Computed values

Compound, Symmetry, Functional, Result
GaSeY2, "R-3m, #166", DFT (r2SCAN), Im ε_inter at ħω = 3 eV 6.4; Im ε_inter at ħω = 5 eV 6.8
BiCa4OPt, "I4mm, #107", r2SCAN+rVV10, Im ε_inter at ħω = 3 eV 13; Im ε_inter at ħω = 5 eV 6.5
Ba2Pd2Zn3, "C2/m, #12", DFT (r2SCAN), Im ε_inter at ħω = 0.5 eV 44; Im ε_inter at ħω = 0.75 eV 44; Im ε_inter at ħω = 1 eV 39; Im ε_inter at ħω = 1.25 eV 29; Im ε_inter at ħω = 1.5 eV 19; Im ε_inter at ħω = 2 eV 12
Ca6SnTl5, "Cmmm, #65", DFT (r2SCAN), Im ε_inter at ħω = 3 eV 7.6; Im ε_inter at ħω = 5 eV 5.6
AgBaIn3, "Cmcm, #63", DFT (r2SCAN), Im ε_inter at ħω = 3 eV 12; Im ε_inter at ħω = 5 eV 3.8
BiPSi, "P3m1, #156", r2SCAN+rVV10, Im ε_inter at ħω = 0.5 eV 0.00; Im ε_inter at ħω = 0.75 eV 0.33; Im ε_inter at ħω = 1 eV 0.79; Im ε_inter at ħω = 1.25 eV 0.85; Im ε_inter at ħω = 1.5 eV 1.6; Im ε_inter at ħω = 2 eV 2.7
Ge3MgPt4Sr2, "P-4m2, #115", DFT (r2SCAN), Im ε_inter at ħω = 0.5 eV 77; Im ε_inter at ħω = 0.75 eV 45; Im ε_inter at ħω = 1 eV 27; Im ε_inter at ħω = 1.25 eV 18; Im ε_inter at ħω = 1.5 eV 16; Im ε_inter at ħω = 2 eV 10
CaHf2Pt2, "I4/mmm, #139", DFT (r2SCAN), Im ε_inter at ħω = 0.5 eV 46; Im ε_inter at ħω = 0.75 eV 42; Im ε_inter at ħω = 1 eV 30; Im ε_inter at ħω = 1.25 eV 20; Im ε_inter at ħω = 1.5 eV 17; Im ε_inter at ħω = 2 eV 10
In2Mg5Zn, "P6_3/mmc, #194", DFT (r2SCAN), Im ε_inter at ħω = 0.5 eV 35; Im ε_inter at ħω = 0.75 eV 37; Im ε_inter at ħω = 1 eV 50; Im ε_inter at ħω = 1.25 eV 36; Im ε_inter at ħω = 1.5 eV 38; Im ε_inter at ħω = 2 eV 50
FeMnZn, "I4mm, #107", DFT (r2SCAN), Im ε_inter at ħω = 3 eV 11; Im ε_inter at ħω = 5 eV 6.4
Ga3PdSc3Si2, "P-62m, #189", DFT (r2SCAN), Im ε_inter at ħω = 3 eV 19; Im ε_inter at ħω = 5 eV 9.1
Ca2NiZn7, "P-4m2, #115", DFT (r2SCAN), Im ε_inter at ħω = 0.5 eV 147; Im ε_inter at ħω = 0.75 eV 56; Im ε_inter at ħω = 1 eV 32; Im ε_inter at ħω = 1.25 eV 22; Im ε_inter at ħω = 1.5 eV 17; Im ε_inter at ħω = 2 eV 11